Calculated properties

- tetragonal Cs2Tl2BrCl5 (space group #107), -3.6% uniaxial strain along [100]: PET-OMAD-S (machine-learned potential) E_strain 1.738 meV per atom, applied uniaxial stress (σ > 0 for tension) -0.412 GPa
- trigonal BiAlTeO6 (space group #163), temperature: 300, carriers: holes, doping: 19: AMSET in r²SCAN with spin-orbit coupling AMSET hole drift mobility at room temperature 25 cm² V⁻¹ s⁻¹, thermoelectric power from AMSET for 10¹⁹ holes/cm³ at room temperature 245 μV K⁻¹